DFT results

r2SCAN+D3(BJ) predicts that a neutral Hg vacancy (site 1 of 3) in Hg3Zn5S8 (space group Pm) (32-atom cell) (remark: doubtful: the moment doesn't fit the electron count, so bands are partly filled on this k-mesh) has a net spin magnetic moment per cell of 1.021 μ_B and a highest spin moment of any atom of 0.278 μ_B.